| Crystal | Space group | Method | Result |
|---|---|---|---|
| MnPt$_{7}$ | Fm$\bar{3}$m | DFT-r2SCAN | unit cell volume (32 atoms) 485.4 Å³ |
| SiB$_{5}$C | C2/m | DFT-r2SCAN | cell volume 246.1 Å³; number of formula units Z 4 |
| SrC$_{2}$ (strontium dicarbide) | C2/m | r2SCAN-L | unit cell volume 229.7 Å³; number of atoms in the cell 12; volume per atom 19.14 Å³ |
| Ra$_{3}$Pa$_{2}$O$_{7}$ | I4/mmm | DFT-r2SCAN | unit cell volume (24 atoms) 469.2 Å³; volume per atom 19.55 Å³ |